Simulation summary

When Cs₂PdBr₆ [I4/mmm, no. 139] is calculated with optB86b-vdW, the conventional cell volume is 584.5 Å³ and the number of formula units Z is 2. When BaAu₂Sn₂ [P4/nmm, no. 129] is calculated with r2SCAN, the volume of the conventional unit cell is 263.5 Å³ and the number of atoms in the cell is 10. We ran r2SCAN on delafossite AuAlO₂ [R-3m, no. 166] and found that its cell volume (hexagonal axes, 12 atoms) is 133.6 Å³. When chalcopyrite AgInS₂ is calculated with r2SCAN, the volume of the unit cell is 393.9 Å³ and the number of atoms in the cell is 16.